DFT results

Compound, Symmetry, Case, Theory, Remark, Result
orthorhombic Ta4W3Ru, Pmmm, -, r²SCAN, -, density 17.33 g/cm³; energy above competing phases 4 meV/atom; cohesive energy 7.96 eV/atom; states at Fermi level 0.40 per eV per atom
monoclinic MnP4O12, P21/c, -, r2SCAN+U, -, electron density of states mass 2.7 m_e; effective density of conduction states at 300 K 1.1e+20 per cm³; distance to the next conduction band of its spin 0.24 eV; distance to the conduction bottom of the other spin 1.12 eV; hole mass 21 m_e; hole density of states mass 19 m_e
CoGa2Se4, I-42m, -, TASK, -, largest spin moment on one atom 2.493 μB
HoRh (100) (Pm-3m) grown on GeTe (11-20) (R3m), -, -, r2SCAN+rVV10, -, shortest distance across 2.38 Å; interface dipole -0.372 eV
YZrBi, I4/mmm, -, r2SCAN+rVV10, -, volume 26 Å³/atom
rhombohedral CaTi4Se8, R-3m, -, r²SCAN, -, shear modulus 25.8 GPa; Young's modulus 63.3 GPa; Poisson ratio 0.23; density 4.53 g/cm³; hydrostatic bulk modulus 35.4 GPa; universal anisotropy index 1.5
tetragonal Sr5Cu2In, I4/mcm, -, r²SCAN, -, interband ε2 (3 eV) 3.6; interband ε2 (5 eV) 2.7
tetragonal LaFeCuSi2, I-4m2, -, r²SCAN, -, nearest neighbours (Cu–Si) 2.40 Å; nearest neighbours (Fe–Si) 2.40 Å; nearest neighbours (La–Si) 3.20 Å
monoclinic Na2In2GeS6(111) slab, Cc, -, r2SCAN+rVV10, -, surface energy 0.5 J/m2
BaCr(PO4)2, C2/m, -, r2SCAN+U, -, net magnetic moment 0.2 μB/atom
monoclinic Ag3In, C2/m, -, r²SCAN, -, interband ε2 (0.5 eV) 33; interband ε2 (0.75 eV) 26; interband ε2 (1 eV) 20; interband ε2 (1.25 eV) 17; interband ε2 (1.5 eV) 16; interband ε2 (2 eV) 13
SrHg2In2, I4/mmm, -, "Meep, on r2SCAN", -, wire-grid extinction ratio at 365 nm 27.8 dB; wire-grid transmittance at 365 nm 70 %
tetragonal Li2Ti3Pd2AuIn3(116) slab, I-4m2, -, r²SCAN, -, surface energy 1.6 J/m2
cubic AuGaCr4S8, F-43m, -, r²SCAN, -, elastic constant (C11) 141 GPa; elastic constant (C12) 73.4 GPa; elastic constant (C44) 44.9 GPa
1T-PtS2, -, "Pt-site Na, substitution level 1/9", rev-vdW-DF2, -, calculated gap between filled and empty levels 0.000 eV
"amorphous lanthanum-aluminum-oxygen (20 at.% La, 20 at.% Al and 60 at.% O)", -, "missing O atom, site average at E_F = E_v, μ from the O2 molecule", r²SCAN, the same calculation in HSE06 failed its lab check; a learned potential made the glass, formation energy (charge +2) 0.66 eV; formation energy (charge +1) 3.47 eV; formation energy (charge 0) 6.32 eV; formation energy (charge -1) 10.25 eV; formation energy (charge -2) 14.42 eV
trigonal In2Se3(10-10) slab, P-3m1, "Se (out of InSe) termination above In (out of InSe) and Se, from the bulk band edges", HSE06, -, surface ionization energy 6.4 eV
Ti4GaSnC2, P-6m2, -, r²SCAN, -, states at the Fermi level per eV per atom of its element (Ti 3d) 0.52; states at the Fermi level per eV per atom of its element (Ga 4s) 0.017; states at the Fermi level per eV per atom of its element (Ga 4p) 0.15; states at the Fermi level per eV per atom of its element (Sn 5s) 0.015; states at the Fermi level per eV per atom of its element (Sn 5p) 0.13; states at the Fermi level per eV per atom of its element (C 2p) 0.025
tetragonal ScGa, I41/amd, -, r²SCAN, -, quadrupole coupling size (Ga) 9.76 MHz; highest NQR line (Ga) 5.48 MHz
CaTe2O5, P21/c, -, r2SCAN shifted to the HSE06 gap, -, refractive index at 589 nm (along b) 1.91; refractive index at 589 nm (at 40° from a) 1.93; refractive index at 589 nm (at 15° from c) 2.04
monoclinic CsFeGaF6, C2, -, r2SCAN+U, -, distance to the valence top of the other spin 1.93 eV
K3InCl6, P21/c, -, r2SCAN+rVV10, -, "electrons per atom (filled shells, K 3p) 6.0; band centre from the valence band top (filled shells, K 3p) -11.27 eV; electrons per atom (filled shells, In 5s) 0.8; band centre from the valence band top (filled shells, In 5s) -5.77 eV; electrons per atom (filled shells, In 5p) 1.4; electrons per atom (filled shells, Cl 3p) 5.6"
AgMgVO4, Pnma, -, r²SCAN, -, nearest neighbours (V–O) 1.69 Å; nearest neighbours (Mg–O) 2.03 Å; nearest neighbours (Ag–O) 2.28 Å
orthorhombic Sr2GeS4, Pnma, -, r2SCAN+rVV10 shifted to the HSE06 gap, -, refractive index at long wavelengths 2.04; electronic permittivity 4.16; refractive index at 589 nm 2.11; birefringence at long wavelengths 0.033; birefringence at 589 nm 0.039; Abbe number 21
monoclinic Ta2Si2O8(SO4), Cc, -, r²SCAN, -, bulk over shear modulus 1.95; longitudinal sound speed 5.61 km/s; transverse sound speed 3.10 km/s; mean sound speed 3.45 km/s; Debye temperature 419 K; minimum lattice thermal conductivity 1.1 W/(m K)
cubic ZnInF3, Pm-3m, -, r²SCAN, -, r2SCAN gap without the coupling 2.98 eV
tilasite (CaMg(AsO4)F), -, "As-site Si, under the most favorable growth conditions for the defect", r2SCAN with HSE06 band edges, further charges may be stable, formation energy with Fermi level in mid gap 0.28 eV
LuFe4Ge2, P42/mnm, "(100) surface, 7.0 Å film", HSE12, doubtful: it includes the strain energy of another functional's geometry, surface energy 1.7 J/m2
tetragonal ScAuPd, P4/mmm, -, optB88-vdW, -, volume 18 Å³/atom
orthorhombic Nb4GeC2, Cmcm, -, "phonons alone in r2SCAN, at 300 K", -, "mean free path of electrons at 300 K in r2SCAN, with any correction for spin-orbit coupling 4.1 nm; phonon-limited resistivity at 300 K in r2SCAN, with any correction for spin-orbit coupling 47.50 μΩ cm"
YAB (YAl3(BO3)4), R32, Mg on Y's site, r2SCAN with HSE06 band edges, further charges may be stable, emission width at 300 K (electron capture at charge 0) 0.88 eV
trigonal SrMn2Sb2(10-12) slab, P-3m1, Sb termination above Mn, r2SCAN+rVV10, -, surface energy 0.8 J/m2